Simulation summary

Task: estimate the r2SCAN result for C₂NaO₆Rh (R3̄, No. 148).
Answer: E_above_hull 0.0 meV per atom, cohesive energy Ec 5.35 eV atom⁻¹ and crystal density 3.96 g/cm³

Task: estimate the HSE06 result for O on N's site in Sm2O2(CN2) (P-3m1) (remark: 4f levels left out).
Answer: (1+/1−) defect level above the top of the valence band 3.16 eV and (1+/1−) defect level below the bottom of the conduction band 1.88 eV

Task: estimate the r2SCAN result for Ba₅In (P4/mmm, No. 123).
Answer: largest sphere-integrated spin magnetisation 0.22 μ_B

Task: estimate the r2SCAN result for CaInSn (P6₃/mmc, No. 194).
Answer: V/N 28.7 A^3/atom